Calculated properties

When Hf3NiZn2Al3 in P-62m is calculated with DFT-r2SCAN, the Hf 5d contribution to N(E_F) in states per eV per Hf atom is 0.56, the Ni 3d contribution to N(E_F) in states per eV per Ni atom is 0.25, the Zn 3d contribution to N(E_F) in states per eV per Zn atom is 0.019 and the Al 3p contribution to N(E_F) in states per eV per Al atom is 0.19.

We ran DFT-r2SCAN on RhPt₃Sn₂ in Pmc2₁, no. 26 and found that its Rh 4d contribution to N(E_F) in states per eV per Rh atom is 0.56, its Pt 5d contribution to N(E_F) in states per eV per Pt atom is 0.23, its Sn 5s contribution to N(E_F) in states per eV per Sn atom is 0.049 and its Sn 5p contribution to N(E_F) in states per eV per Sn atom is 0.20.

We ran DFT-r2SCAN on Pt₃AuB in R3̄m, no. 166 and found that its Pt 5d contribution to N(E_F) in states per eV per Pt atom is 0.30, its Au 5d contribution to N(E_F) in states per eV per Au atom is 0.17 and its B 2p contribution to N(E_F) in states per eV per B atom is 0.14.

When Yb₂RhIrO₆ in C2/m, no. 12 is calculated with DFT-r2SCAN, the Yb 5d contribution to N(E_F) in states per eV per Yb atom is 0.029, the Yb 4f contribution to N(E_F) in states per eV per Yb atom is 2.92, the Rh 4d contribution to N(E_F) in states per eV per Rh atom is 0.17, the Ir 5d contribution to N(E_F) in states per eV per Ir atom is 0.67 and the O 2p contribution to N(E_F) in states per eV per O atom is 0.094.

When BaSr2SiO in P4/mmm is calculated with r2SCAN+rVV10, the Ba 5d contribution to N(E_F) in states per eV per Ba atom is 0.014, the Sr 4d contribution to N(E_F) in states per eV per Sr atom is 0.014, the Si 3p contribution to N(E_F) in states per eV per Si atom is 0.025 and the O 2p contribution to N(E_F) in states per eV per O atom is 0.00.

We ran DFT-r2SCAN on La₂IrZn₃Ga₄ in P4̄m2, no. 115 and found that its La 5d contribution to N(E_F) in states per eV per La atom is 0.81, its La 4f contribution to N(E_F) in states per eV per La atom is 0.099, its Ir 5d contribution to N(E_F) in states per eV per Ir atom is 0.93, its Zn 3d contribution to N(E_F) in states per eV per Zn atom is 0.017, its Ga 4s contribution to N(E_F) in states per eV per Ga atom is 0.046 and its Ga 4p contribution to N(E_F) in states per eV per Ga atom is 0.37.

When Ca2AuGa12 in P4/mmm is calculated with DFT-r2SCAN, the Ca 3d contribution to N(E_F) in states per eV per Ca atom is 0.14, the Au 5d contribution to N(E_F) in states per eV per Au atom is 0.051, the Ga 4s contribution to N(E_F) in states per eV per Ga atom is 0.043 and the Ga 4p contribution to N(E_F) in states per eV per Ga atom is 0.14.

We ran DFT-r2SCAN on Tb₅Ir₄Ge₁₀ in P4/mbm, no. 127 and found that its Tb 5d contribution to N(E_F) in states per eV per Tb atom is 0.41, its Ir 5d contribution to N(E_F) in states per eV per Ir atom is 0.38, its Ge 4s contribution to N(E_F) in states per eV per Ge atom is 0.026 and its Ge 4p contribution to N(E_F) in states per eV per Ge atom is 0.23.

When EuCdPb in P6₃mc, no. 186 is calculated with DFT-r2SCAN, the Eu 5d contribution to N(E_F) in states per eV per Eu atom is 0.15, the Eu 4f contribution to N(E_F) in states per eV per Eu atom is 0.10, the Cd 4d contribution to N(E_F) in states per eV per Cd atom is 0.004, the Pb 6s contribution to N(E_F) in states per eV per Pb atom is 0.006 and the Pb 6p contribution to N(E_F) in states per eV per Pb atom is 0.097.

When ScNi₂Ge in Cmcm, no. 63 is calculated with DFT-r2SCAN, the Sc 3d contribution to N(E_F) in states per eV per Sc atom is 0.41, the Ni 3d contribution to N(E_F) in states per eV per Ni atom is 0.39, the Ge 4s contribution to N(E_F) in states per eV per Ge atom is 0.019 and the Ge 4p contribution to N(E_F) in states per eV per Ge atom is 0.32.

When Au₃GeP₇ in P2₁/m, no. 11 is calculated with DFT-r2SCAN, the Au 5d contribution to N(E_F) in states per eV per Au atom is 0.045, the Ge 4s contribution to N(E_F) in states per eV per Ge atom is 0.043, the Ge 4p contribution to N(E_F) in states per eV per Ge atom is 0.021 and the P 3p contribution to N(E_F) in states per eV per P atom is 0.059.

When Sc₃Au₂In in P4/mmm, no. 123 is calculated with DFT-r2SCAN, the Sc 3d contribution to N(E_F) in states per eV per Sc atom is 1.00, the Au 5d contribution to N(E_F) in states per eV per Au atom is 0.098, the In 5s contribution to N(E_F) in states per eV per In atom is 0.023 and the In 5p contribution to N(E_F) in states per eV per In atom is 0.22.

When ScTi₃S₆ in P1̄, no. 2 is calculated with DFT-r2SCAN, the Sc 3d contribution to N(E_F) in states per eV per Sc atom is 0.18, the Ti 3d contribution to N(E_F) in states per eV per Ti atom is 0.47 and the S 3p contribution to N(E_F) in states per eV per S atom is 0.033.

When AgPdS₄ in P2/c, no. 13 is calculated with DFT-r2SCAN, the Ag 4d contribution to N(E_F) in states per eV per Ag atom is 0.36, the Pd 4d contribution to N(E_F) in states per eV per Pd atom is 0.53 and the S 3p contribution to N(E_F) in states per eV per S atom is 0.68.

We ran r2SCAN+rVV10 on La4PTe3 in I4/mmm and found that its La 5d contribution to N(E_F) in states per eV per La atom is 0.73, its La 4f contribution to N(E_F) in states per eV per La atom is 0.14, its P 3p contribution to N(E_F) in states per eV per P atom is 0.070, its Te 5s contribution to N(E_F) in states per eV per Te atom is 0.003 and its Te 5p contribution to N(E_F) in states per eV per Te atom is 0.055.

When TaNiRhZn in F-43m is calculated with DFT-r2SCAN, the Ta 5d contribution to N(E_F) in states per eV per Ta atom is 0.21, the Ni 3d contribution to N(E_F) in states per eV per Ni atom is 0.21, the Rh 4d contribution to N(E_F) in states per eV per Rh atom is 0.25 and the Zn 3d contribution to N(E_F) in states per eV per Zn atom is 0.004.

When Pu₂Ti₂O₅Se₂ in I4/mmm, no. 139 is calculated with DFT-r2SCAN, the Pu 6d contribution to N(E_F) in states per eV per Pu atom is 0.029, the Pu 5f contribution to N(E_F) in states per eV per Pu atom is 0.21, the Ti 3d contribution to N(E_F) in states per eV per Ti atom is 0.10, the O 2p contribution to N(E_F) in states per eV per O atom is 0.003 and the Se 4p contribution to N(E_F) in states per eV per Se atom is 0.030.

We ran DFT-r2SCAN on V₁₂RhAl₃ in Pmmm, no. 47 and found that its V 3d contribution to N(E_F) in states per eV per V atom is 1.32, its Rh 4d contribution to N(E_F) in states per eV per Rh atom is 0.23 and its Al 3p contribution to N(E_F) in states per eV per Al atom is 0.23.

We ran DFT-r2SCAN on Hf₃GeCN in P3̄m1, no. 164 and found that its Hf 5d contribution to N(E_F) in states per eV per Hf atom is 0.40, its Ge 4s contribution to N(E_F) in states per eV per Ge atom is 0.016, its Ge 4p contribution to N(E_F) in states per eV per Ge atom is 0.20, its C 2p contribution to N(E_F) in states per eV per C atom is 0.050 and its N 2p contribution to N(E_F) in states per eV per N atom is 0.080.

When Nb₈Al in Fmmm, no. 69 is calculated with DFT-r2SCAN, the Nb 4d contribution to N(E_F) in states per eV per Nb atom is 0.90 and the Al 3p contribution to N(E_F) in states per eV per Al atom is 0.28.

When MgSb₃ in Pmm2, no. 25 is calculated with r2SCAN+rVV10, the Sb 5s contribution to N(E_F) in states per eV per Sb atom is 0.031 and the Sb 5p contribution to N(E_F) in states per eV per Sb atom is 0.35.

We ran DFT-r2SCAN on Mg2Ag5Au5 in C2/m and found that its Ag 4d contribution to N(E_F) in states per eV per Ag atom is 0.041 and its Au 5d contribution to N(E_F) in states per eV per Au atom is 0.060.

When K3Po2 in C2/c is calculated with r2SCAN+rVV10, the Po 6p contribution to N(E_F) in states per eV per Po atom is 0.22.

When Y₂Sc₃Si₄ in Pnma, no. 62 is calculated with DFT-r2SCAN, the Y 4d contribution to N(E_F) in states per eV per Y atom is 0.97, the Sc 3d contribution to N(E_F) in states per eV per Sc atom is 1.23 and the Si 3p contribution to N(E_F) in states per eV per Si atom is 0.22.